DFT results

With optB88-vdW, we obtain for monoclinic Nb2PdTe6 (C2/m) a volume of the unit cell of 517.9 Å³ and a number of atoms in the cell of 18.

With DFT (PBE), we obtain for cubic PbAg2Li (Fm-3m) a volume of the unit cell (16 atoms) of 325.4 Å³.

With r2SCAN+rVV10, we obtain for triclinic C5H9NS2 (P-1) a volume of the unit cell of 343.4 Å³ and a number of formula units Z of 2.

With r2SCAN meta-GGA, we obtain for monoclinic CoNiS4 (P21/c) a volume of the unit cell (12 atoms) of 176.4 Å³.

With r2SCAN meta-GGA, we obtain for orthorhombic CdBa2As2 (Pmmn) a volume of the unit cell (Z = 2) of 328.9 Å³.

With r2SCAN+rVV10, we obtain for hexagonal AuLaSb (P63/mmc) a volume of the unit cell of 319.8 Å³ and a number of formula units Z of 4.

With MACE-MPA-0 (machine-learned potential), we obtain for lonsdaleite Si a volume of the unit cell (4 atoms) of 82.26 Å³.

Calculations on rhombohedral Fe6Sr5O18 (R3m) with r2SCAN meta-GGA yield a volume of the unit cell (hexagonal axes) of 1030 Å³ and a number of formula units Z of 3.